DFT results

Task: estimate the r2SCAN meta-GGA result for CaMg2Ag3 (space group P4/mmm, tetragonal).
Answer: interband ε2 (0.5 eV) 95, interband ε2 (0.75 eV) 39, interband ε2 (1 eV) 28, interband ε2 (1.25 eV) 20, interband ε2 (1.5 eV) 15 and interband ε2 (2 eV) 8.9

Task: estimate the r2SCAN meta-GGA result for LiMgHf2Rh4 (space group R-3m, rhombohedral).
Answer: interband ε2 (0.5 eV) 44, interband ε2 (0.75 eV) 64, interband ε2 (1 eV) 57, interband ε2 (1.25 eV) 35, interband ε2 (1.5 eV) 25 and interband ε2 (2 eV) 9.9

Task: estimate the r2SCAN meta-GGA result for La2Rh3ZnGe4 (space group P-4m2, tetragonal).
Answer: interband ε2 (0.5 eV) 73, interband ε2 (0.75 eV) 44, interband ε2 (1 eV) 32, interband ε2 (1.25 eV) 28, interband ε2 (1.5 eV) 18 and interband ε2 (2 eV) 12

Task: estimate the r2SCAN+rVV10 result for CeAuSb (space group P63/mmc).
Answer: interband ε2 (3 eV) 15 and interband ε2 (5 eV) 8.7

Q: What does r2SCAN+rVV10 give for Hg3CdH4 (space group Immm, orthorhombic)?
A: The interband ε2 (3 eV) is 4.4 and the interband ε2 (5 eV) is 2.9.

Task: estimate the r2SCAN meta-GGA result for UCoGa5 (space group P4/mmm).
Answer: interband ε2 (0.5 eV) 32, interband ε2 (0.75 eV) 31, interband ε2 (1 eV) 27, interband ε2 (1.25 eV) 26, interband ε2 (1.5 eV) 27 and interband ε2 (2 eV) 26

Task: estimate the r2SCAN meta-GGA result for VNiRhGa (space group I-4m2).
Answer: interband ε2 (3 eV) 26 and interband ε2 (5 eV) 11

Q: What does r2SCAN meta-GGA give for WPd3Pt4 (space group I4/mmm)?
A: The interband ε2 (3 eV) is 19 and the interband ε2 (5 eV) is 5.2.